SrTiO3 (R-3c)
functional: DD-RSH-CAM+SOC
theoretical width of the largest electronic gap close to EF: 4.532 eV
theoretical energy separation between the highest filled and lowest empty states: 4.532 eV
experimental value: SrTiO3 (Pm-3m): band gap = 3.2 eV (298 K)

orthorhombic HfMn6Co6 (Immm, No. 71)
functional: r²SCAN
electronic DOS at the Fermi energy: 0.63 per eV per atom

P63/mmc CaIn2P2(0001) on C2/m As2Te3(001)
functional: r2SCAN+rVV10 with HSE06 band edges
valence band offset Ev(CaIn2P2) − Ev(As2Te3): 0.17 eV
conduction band offset Ec(CaIn2P2) − Ec(As2Te3): 0.65 eV

tetragonal Ba2PdZn4Ge3 (P-4m2, No. 115)
functional: r²SCAN
Ba 5d PDOS at EF (states/eV/Ba atom): 0.29
Pd 4d PDOS at EF (states/eV/Pd atom): 0.17
Zn 3d PDOS at EF (states/eV/Zn atom): 0.012
Ge 4s PDOS at EF (states/eV/Ge atom): 0.017
Ge 4p PDOS at EF (states/eV/Ge atom): 0.41

orthorhombic SrNi5P2 (Immm, No. 71), compare: mixture
functional: RPBE
volume V from the Hammer–Hansen–Nørskov functional (RPBE): 14.36 Å³ per atom
RPBE enthalpy of formation ΔHf at 0 K: -0.529 eV atom⁻¹
maximum local magnetic moment (RPBE): 0.00 Bohr magnetons

full-Heusler Co2CrGa
functional: r²SCAN
E_f: -0.06 eV atom⁻¹

monoclinic Ba2Mg2Ga (C2/c, No. 15)
functional: r²SCAN
bulk modulus B0: 23 GPa

orthorhombic Li2CdGeO4 (Pmn21, No. 31)
functional: G₀W₀@r2SCAN
one-shot GW lifetime of electrons 15 eV above the bottom of the conduction band: 3.19 fs

orthorhombic BeNiHfS4 (Pnma, No. 62), no spin
functional: r2SCAN+rVV10
E_f: -1.09 eV atom⁻¹

type-I clathrate silicon, (100) surface, terminated by 6 Si, with 2 Si beneath and, on the other side, terminated by 2 Si, with 4 Si beneath
functional: r²SCAN
average surface energy of the two slab faces: 1.26 J/m2
isotropic part of the mean tensile surface stress: 0.2 N/m
experimental value: Si (diamond, Fd-3m): surface energy = 1.36 J/m² (single crystal, (100) face)

tetragonal Na2Fe2OSe2 (I4/mmm, No. 139)
functional: r²SCAN
electron density-of-states effective mass: 3.3 m0
Nc at 300 K: 1.5e+20 cm^-3
separation between the lowest conduction band and the next one of the same spin: 0.50 eV
hole mass: 5.5 m0
effective hole mass for density of states calculations: 7.4 m0
effective density of states for holes at T = 300 K: 5.1e+20 cm^-3

rhombohedral GaAlAsP (R3m, No. 160)
functional: QSGW with the vertex
fundamental gap from vertex-corrected quasiparticle self-consistent GW: 2.39 eV
Eg^dir (QSGW + vertex): 2.39 eV

monoclinic ordered Y2S2.5Te0.5 (C2/m, No. 12)
functional: GGA-PBEsol
lowest zone-center optical phonon frequency (negative if imaginary): 54.86 cm-1

monoclinic RbTlBeCl4 (P21/m, No. 11)
functional: r2SCAN+rVV10
electric field gradient (EFG) Vzz at rubidium nuclei: -2.73 ×10²¹ V/m²
asymmetry parameter η of the Rb EFG tensor: 0.51
magnitude of e²qQ/h at the Rb site: 8.81 MHz
highest zero-field quadrupole resonance frequency of the Rb nuclei: 4.59 MHz
electric field gradient (EFG) Vzz at thallium nuclei: -1.85 ×10²¹ V/m²
asymmetry parameter η of the Tl EFG tensor: 0.67

rhombohedral GaZn2Ge (R3m, No. 160)
functional: PET-OMat-S (machine-learned potential)
average volume per atom: 18.8 Å³ per atom

film of AlAs(111)A (F-43m) on GaGeTe(0001) (R-3m)
functional: r2SCAN+rVV10
ideal work of separation: 0.403 J/m2
shortest distance across the interface: 3.06 Å
dipole-induced potential shift at the interface: 0.754 eV